DFT results

formula & symmetry & experiment & theory & result \\
\hline
C5Zr8 & #166 & - & DFT (r2SCAN) & shear elastic modulus 102 GPa; modulus of elasticity 251 GPa; Poisson's ratio ν 0.24; D_calc 6.27 g cm⁻³; bulk modulus −V(∂P/∂V) 159 GPa; Ranganathan–Ostoja-Starzewski anisotropy index 0.21 \\
CFKO3Zn & #188 & - & r²SCAN+rVV10 & shear elastic modulus 23 GPa; modulus of elasticity 61 GPa \\
Cr2In2MnS6 & #12 & - & DFT (r2SCAN) & shear elastic modulus 38.5 GPa; modulus of elasticity 97.4 GPa; Poisson's ratio ν 0.27; D_calc 4.50 g cm⁻³; bulk modulus −V(∂P/∂V) 68.9 GPa; Ranganathan–Ostoja-Starzewski anisotropy index 0.44 \\
C2CuK2O6 & #43 & density = 2.79 g/cm³ (single crystal) & DFT (r2SCAN) & shear elastic modulus 15.2 GPa; modulus of elasticity 40.3 GPa; Poisson's ratio ν 0.33; D_calc 2.82 g cm⁻³; bulk modulus −V(∂P/∂V) 29.3 GPa; Ranganathan–Ostoja-Starzewski anisotropy index 2.7 \\